First-principles data

MoO33Ta12 [C2, no. 5] by r2SCAN meta-GGA (remark: signs depend on the cell's orientation) -> electro-optical coefficient r61 0.01 pm/V, electro-optical coefficient r52 -0.01 pm/V
InGa2F9 [P321] by r2SCAN meta-GGA (remark: signs depend on the cell's orientation) -> electro-optical coefficient r41 -0.33 pm/V, electro-optical coefficient r11 -0.09 pm/V